First-principles data

## C14 TiCr2 [P63/mmc]
DFT-r2SCAN results
bulk modulus K: 212 GPa
experiment: bulk modulus 159 GPa (C14)

## CdInNpBr6 [P-31c]
r²SCAN+U results
ΔE_f: -1.36 eV atom⁻¹

## rubidium gallium neptunium bromide Rb2GaNpBr6 [P21/c, no. 14]
r²SCAN+U results
mean net atomic charge of Rb from Bader analysis: 0.87 e
mean net atomic charge of Ga from Bader analysis: 0.70 e
mean net atomic charge of Np from Bader analysis: 1.98 e
mean net atomic charge of Br from Bader analysis: -0.74 e

## barium neodymium aluminum oxide Ba2NdAlO5 [P21, no. 4]
DFT-r2SCAN results
remark: signs depend on the cell's orientation
nonlinear optical coefficient d22: -2.40 pm/V
nonlinear optical coefficient d16: 1.30 pm/V
nonlinear optical coefficient d23: 1.08 pm/V
nonlinear optical coefficient d14: 0.39 pm/V

## epsilon-Cu3Sn [Pmmn, no. 59]
r²SCAN+rVV10 results
net spin moment: 0.00 Bohr magnetons per atom

## potassium lanthanum cesium iodide KLaCs2I6 [R3, no. 146]
DFT-r2SCAN results
ΔE_f: -1.92 eV atom⁻¹

## Y-Ag-Zn compound YAg2Zn3 [P6/mmm, no. 191], (10-10) slab, a half-occupied layer of Ag termination above YZn
DFT-r2SCAN results
WF: 3.79 eV

## calcium aluminum oxide CaAl4O7 [C2/c, no. 15]
DFT-r2SCAN results
average vibrational frequency of the calcium atoms: 213 cm⁻¹
average vibrational frequency of the aluminum atoms: 479 cm⁻¹
average vibrational frequency of the oxygen atoms: 495 cm⁻¹

## Ba-Mg-Zn-Bi compound BaMgZnBi2 [P3m1, no. 156]
r²SCAN+rVV10 results
atomic volume: 32.1 Å³ per atom

## Y2(CN2)3 [C2/m]
DFT-HSE06 results
ΔE_f: -0.82 eV atom⁻¹

## Li2CuGe2 [R-3m], (02-21) surface
DFT-r2SCAN results
γ_surf: 0.41 J/m^2

## Ca2ZnBiN [P4/mmm]
DFT-r2SCAN results
main component V_zz of the EFG tensor at Ca: -5.06 ×10²¹ V/m²
η of the EFG at Ca: 0.20
magnitude of the Ca quadrupole coupling constant: 5.00 MHz
highest pure quadrupole resonance frequency of calcium: 1.07 MHz
main component V_zz of the EFG tensor at Zn: -13.4 ×10²¹ V/m²
η of the EFG at Zn: 0.00

## SrAg2Au3 [Cmcm]
DFT-r2SCAN results
interband ε_2 averaged over 800–2500 nm: 33

## ordered LaI0.5Cl2.5 [Pm, no. 6]
DFT-HSE06 results
calculated minimum vertical gap between the valence and conduction bands: 4.69 eV
calculated E_g^SOC: 4.45 eV
calculated direct gap E_g,dir with spin-orbit coupling included: 4.45 eV

## MgVAsO6 [P-31c, no. 163]
DFT-r2SCAN results
Pugh's ductility index (B/G): 1.99
longitudinal acoustic velocity: 7.35 km/s
sound velocity v_T (shear mode): 4.03 km/s
mean acoustic wave velocity: 4.49 km/s
Debye temperature θ_D: 618 K
minimum lattice thermal conductivity: 1.8 W m-1 K-1

## Cu3(SeO3)2Br2 [C2/m, no. 12]
r²SCAN+U+rVV10 results
Cu 3d electron count per atom (filled states): 9.2
occupied Cu 3d band centre relative to the VBM: -3.61 eV
Se 4p electron count per atom (filled states): 2.1
occupied Se 4p band centre relative to the VBM: -5.44 eV
Br 4p electron count per atom (filled states): 5.5
occupied Br 4p band centre relative to the VBM: -1.20 eV

## Y3Ir2PtIn2Sn [Amm2]
DFT-r2SCAN results
unscreened Drude plasma frequency ħω_p: 3.57 eV
lowest bare plasma energy over all polarisations: 2.74 eV
first (lowest) plasmon energy: 14.27 eV
absorptance averaged over the solar spectrum in the opaque limit: 45 %
light transmittance τ_v of a 10 nm layer: 28 %
energy width ΔE of the hyperbolic window: 0.00 eV

## Ag-Cu compound Ag5Cu3 [I4mm, no. 107], under uniaxial strain of -3% in the [100] direction
DFT-HSE06 results
atomic volume: 15.6 Å³ per atom

## Ag-Zn-Al compound Ag3Zn2Al2 [P-1, no. 2]
DFT-r2SCAN results
lightness in the CIE L*a*b* color space: 90
a* value: -1
CIELAB yellow-blue coordinate b*: 0.00
chroma (C*_ab): 1

## Y4SbTe3 [I4/mmm]
r²SCAN+rVV10 results
mean net atomic charge of Y from Bader analysis: 1.66 e
mean net atomic charge of Sb from Bader analysis: -1.92 e
mean net atomic charge of Te from Bader analysis: -1.57 e

## C6H3N2SBr [P-1]
DFT-HSE06 results
calculated minimum vertical gap between the valence and conduction bands: 3.30 eV
calculated E_g^SOC: 3.24 eV

## Al3NP2 [Imm2, no. 44]
DFT-PBEsol results
calculated minimum direct energy gap: 0.220 eV

## P42/mnm TiO2(100) on C2/m Ga2O3(100)
r²SCAN+rVV10 with HSE06 band edges results
valence band step from Ga2O3 to TiO2: 0.26 eV
conduction band step from Ga2O3 to TiO2: -0.53 eV

## ordered Mg0.125Zn0.875S [P3m1, no. 156], V_Zn^{×} center (site 1 of 3), supercell of 32 atoms
DFT-r2SCAN results
average outward movement of the atoms coordinating the defect site: -0.024 Å
maximum host-atom displacement Δr_max: 0.074 Å

## cubic SnF3 (100)/cubic PbSe (100)
r²SCAN+rVV10 with HSE06 band edges results
valence band step from PbSe to SnF3: -3.44 eV

## Tb-Zn-Sn compound TbZnSn2 [P4/nmm, no. 129]
DFT-r2SCAN results
mean Tb Bader volume: 18.4 Å^3
mean Zn Bader volume: 17.5 Å^3
mean Sn Bader volume: 28.5 Å^3

## B3 BeS, vanadium at the Be position
r²SCAN with HSE06 band edges results
ZPL for capture of a valence-band hole (initial charge state 0): 2.32 eV
lattice relaxation energy for hole capture by the 0 charge state: 0.41 eV
avg. phonon energy (h⁺ capture at q = 0): 55 meV
Huang–Rhys factor (lower bound) for hole capture in the 0 charge state: 7.5
classical nonradiative hole-trapping barrier (defect charge 0 before capture): 2.19 eV
PL band maximum ħω_max for radiative capture of a VBM hole in charge state 0: 1.90 eV

## Mg-Zn-In compound Mg10ZnIn6 [P-31m, no. 162]
DFT-r2SCAN results
density of electronic states at ε_F: 0.41 per eV per atom

## PdB5P7O26 [P2, no. 3], temperature: 300
DFT-r2SCAN results
κ_L along the highest-κ direction at 300 K (r2SCAN, BTE): 17.27 W m-1 K-1
r2SCAN-BTE orientationally averaged lattice thermal conductivity at 300 K in the isotopically pure limit: 12.77 W m-1 K-1
four-phonon (4ph) share of scattering among the phonons responsible for heat transport at 300 K from the Peierls–Boltzmann equation in r2SCAN: 11.4 %
MFP below which phonons contribute 50% of κ_lat at 300 K (r²SCAN, BTE): 23.7 nm
lattice thermal conductivity along the a axis at 300 K from the Boltzmann transport equation with r2SCAN: 15.35 W m-1 K-1
lattice contribution to the thermal conductivity along b at 300 K (Boltzmann transport, r2SCAN meta-GGA): 5.39 W m-1 K-1

## calcium niobium nitride Ca5NbN5 [Cm, no. 8]
DFT-r2SCAN results
stiffness matrix element C11: 149 GPa
stiffness matrix element C12: 61.4 GPa
stiffness matrix element C13: 58.9 GPa
stiffness matrix element C22: 162 GPa
stiffness matrix element C23: 58.1 GPa
stiffness matrix element C33: 174 GPa

## amorphous Sb31Ge11S33Se25
r²SCAN+rVV10 results
remark: a learned potential made the glass
ρ: 4.35 g/cc

## zinc sulfide ZnS [P63mc, no. 186], under uniaxial strain of +0.5% in the [1-100] direction
DFT-PBEsol results
strain energy: 0.149 meV/atom
uniaxial stress (tension positive): 0.502 GPa